| Compound | Space group | System | Theory | Remark | Result |
|---|---|---|---|---|---|
| AgZn3InS5 | P1, no. 1 | - | DFT-r2SCAN | - | highest polar longitudinal optical phonon frequency 352 cm-1 |
| Co2NbSi2 | I4/mmm, no. 139 | +2.4% biaxial strain parallel to (100) | DFT-HSE06 | - | wavenumber of the lowest-lying optical phonon at the Brillouin zone centre (negative if imaginary) 135.5 cm-1 |
| Sr3CaSb2S | Immm, no. 71 | - | r2SCAN+rVV10 shifted to the HSE06 gap | - | index of refraction along a at a wavelength of 589 nm 3.69; refractive index at 589 nm for light polarized along b 3.66; index of refraction along c at a wavelength of 589 nm 3.28 |
| K5Pb2F13 | C2/m, no. 12 | - | DFT-r2SCAN | - | per-atom electron population of the occupied F(2p) states 5.6; DOS-weighted average of E − E_VBM over occupied F 2p states -1.10 eV |
| La2AgAuIn2Ga4 | C2, no. 5 | - | SevenNet-0 (machine-learned potential) | - | transverse wave speed c_T in a polycrystalline solid 1.290 km s⁻¹; Debye temperature (elastic) 153.6 K |
| BTe | Fmm2 | - | DFT (LDA) | - | theoretical bandgap 1.42 eV |
| SrZn2Br6 | C2/c, no. 15 | - | r2SCAN+rVV10 shifted to the HSE06 gap | - | refractive index in the long-wavelength limit 1.82; optical dielectric constant 3.30; real part of the complex refractive index at 589 nm 1.86; double refraction at long wavelengths 0.029; Δn(589 nm) 0.032; Abbe value 31 |
| LiScGeS3 | P21/m | - | r2SCAN + SOC | - | r2SCAN band gap with spin-orbit coupling 1.32 eV |
| K2CdGeBr6 | R3, no. 146 | - | r2SCAN+rVV10 | - | m*_DOS (electrons) 0.77 m_0; conduction band effective density of states N_c at 300 K 1.7e+19 cm⁻³; gap to the next-higher conduction band 2.00 eV; effective hole mass 0.83 m_0; valence-band density-of-states effective mass 2.3 m_0; effective density of states in the valence band at 300 K 9e+19 cm⁻³ |
| Pt7Ga2Sn | I4/mmm | - | DFT-r2SCAN | - | density of states at the Fermi energy 0.27 per eV per atom |
| SrCa2Te3 | Immm, no. 71 | - | r2SCAN+rVV10 shifted to the HSE06 gap | - | theoretical onset energy in excess of the band gap E_g 0.97 eV; absorption threshold for vertical transitions at α = 10 μm⁻¹ 3.45 eV; direct optical absorption coefficient α at λ = 589 nm 0.00 per μm; ideal solar conversion efficiency of a 0.5 micron thick PV cell without phonon-assisted absorption 1.5 % |
| YNiGa3Al | Cmcm, no. 63 | - | DFT-r2SCAN | - | formation energy -0.56 eV/atom |
| La2Pd2Au3 | C2/m, no. 12 | - | DFT-PBEsol | - | V/N 20.9 Å3/atom |
| FeNi6Pd | P-6m2, no. 187 | - | DFT-r2SCAN | - | real part of the dielectric function at 633 nm -12; ε_2 at 633 nm 28 |
| cubic barium fluoride | Fm-3m, no. 225 | electron transport | HSE06 + SOC | - | S (300 K, doping 1e+18 cm⁻³) -403 μV/K; S (300 K, doping 1e+19 cm⁻³) -212 μV/K; S (300 K, doping 1e+20 cm⁻³) -68 μV/K |
| BeZnTe2 | R3m, no. 160 | - | DFT-PBEsol | - | wavenumber of the lowest-lying optical phonon at the Brillouin zone centre (negative if imaginary) 52.56 cm-1; mean phonon thermal conductivity κ_ph at a temperature of 300 K 21.65 W/(m·K); in-plane (⊥ c) lattice thermal conductivity at 300 K 23.09 W/(m·K); c-axis κ_lat at 300 K 18.78 W/(m·K); isotropic average of the lattice thermal conductivity tensor at 300 K in the absence of isotopic disorder 23.68 W/(m·K) |
| LuCr2Mo5O12 | P1, no. 1 | - | r2SCAN+U | the magnetic order is undecided | maximum local magnetic moment 2.45 μ_B; spontaneous magnetization 0.15 T; energy advantage of parallel spin alignment over the best alternative arrangement -134 meV per magnetic atom |
| KCrF6 | R-3, no. 148 | - | r2SCAN+U | - | Bader volume averaged over K sites 18.9 Å³; Bader volume averaged over Cr sites 5.7 Å³; Bader volume averaged over F sites 14.2 Å³ |
| non-crystalline 36.9Nb2O5–27Ta2O5–36.1HfO2 (mol%) | - | - | r2SCAN+rVV10 | a learned potential made the glass | average Born effective charge of Hf 5.39 e; average Born effective charge of Nb 5.96 e; average Born effective charge of O -2.47 e; average Born effective charge of Ta 6.22 e |
| Ni2AsP | P2_1/c, no. 14 | - | DFT-r2SCAN | - | principal component of the electric field gradient at the arsenic site 14.4 ×10²¹ V/m²; EFG asymmetry (As) 0.35; magnitude of the As quadrupole coupling constant 108 MHz; highest ν_NQR(As) 55.1 MHz; principal component of the electric field gradient at the phosphorus site 6.03 ×10²¹ V/m²; EFG asymmetry (P) 0.54 |
| PrMnGe | P4/nmm, no. 129 | - | DFT-r2SCAN | - | Pr 5d projected DOS at the Fermi level (states/eV per Pr atom) 0.084; Mn 3d projected DOS at the Fermi level (states/eV per Mn atom) 0.062; Ge 4s projected DOS at the Fermi level (states/eV per Ge atom) 0.001; Ge 4p projected DOS at the Fermi level (states/eV per Ge atom) 0.017 |
| Sc4AlInSi4 | P4/m, no. 83 | under +2.25% shear between [110] and [001] | PET-MAD-S 1.6 (machine-learned potential) | - | E_strained − E_unstrained 1.907 meV/atom; shear stress component 1.487 GPa |
| Sr6Pd2N | P2_1/c, no. 14 | - | DFT-r2SCAN | - | N magnetic moment 0.03 μ_B |
| InGaSe2 | P4/mmm, no. 123 | - | PET-OMat-S (machine-learned potential) | - | wavenumber of the lowest-lying optical phonon at the Brillouin zone centre (negative if imaginary) 44.42 cm-1 |